Calculated properties

tetragonal Al2Au9Sr (I4_1/amd) by r²SCAN → mean Bader atomic volume of strontium 18.8 Å3, mean Bader atomic volume of gold 21.5 Å3, mean Bader atomic volume of aluminum 7.2 Å3